Computed values

Ni2FeTe2 (space group P21/m)
functional: r2SCAN
unit cell volume: 185.7 Å³
number of atoms in the cell: 10

Rh4Co (space group I4/m)
functional: PBEsol
volume of the conventional unit cell: 129.7 Å³
number of formula units Z: 2

Tl4HgPu3O12 (space group C2/m)
functional: r²SCAN+U
conventional cell volume (Z = 2): 657.6 Å³

Sr4Au7Sn9 (space group P-4m2)
functional: r2SCAN
volume of the conventional unit cell (20 atoms): 515.0 Å³

Li6AsP (space group P-6m2)
functional: HSE06
volume of the unit cell: 120.6 Å³
number of formula units Z: 1
volume per atom: 15.07 Å³

face-centered cubic iridium
functional: PET-MAD-S 1.6 (machine-learned potential)
volume of the conventional unit cell (4 atoms): 57.18 Å³
volume per atom: 14.29 Å³

TaN (space group P63mc)
functional: PBEsol
cell volume V (4 atoms): 51.21 Å³

LiCuTi4S8 (space group F-43m)
functional: PBE
cell volume: 1027 Å³
number of atoms in the cell: 56